With r²SCAN+rVV10, we obtain for P63mc AlN(10-10) on P42/mnm RuO2(110) (remark: this method missed its lab check) an electronic permittivity of the film along the normal of 4.20.